DFT results

ScMg2PO2 (I4/mmm) by SevenNet-0 (machine-learned potential) => unit cell volume (Z = 2) 168.6 Å³
CuGeAsTe (R3m) by PET-OMAD-S (machine-learned potential) => unit cell volume (hexagonal axes) 292.2 Å³, number of atoms in the cell 12
Y2NiF8 (C2/m) by PET-OMat-S (machine-learned potential) => unit cell volume 295.6 Å³, number of formula units Z 2
CCl4 (Cmc21) by SevenNet-0+D3(BJ) (machine-learned potential) (remark: doubtful: it relaxed to a cell whose proportions differ from the given one's by over 8%) => unit cell volume 525.7 Å³, number of formula units Z 4, volume per atom 26.29 Å³
Bi4O7 (P2_12_12_1) by r2SCAN+rVV10 => unit cell volume 668.4 Å³, number of atoms in the cell 44
HfKO3 (C2/m) by HSEsol+SOC => unit cell volume 277.2 Å³, number of atoms in the cell 20, volume per atom 13.86 Å³
Y2Eu2Se5 (P2_1/c) by r2SCAN => unit cell volume (72 atoms) 2130 Å³
CoNiSe4 (P2_1/c) by r2SCAN => unit cell volume 211.4 Å³, number of formula units Z 2
Sc6ON4 (C2/m) by HSE06 => unit cell volume 271.8 Å³, number of formula units Z 2
GaZr6Sb2 (P-62m) by PBEsol => unit cell volume 192.1 Å³, number of atoms in the cell 9
NaLaS2 (R-3m) by PBEsol => unit cell volume (hexagonal axes, Z = 3) 297.6 Å³
TaSi2Ge3 (P3m1) by PBE => unit cell volume (Z = 1) 137.6 Å³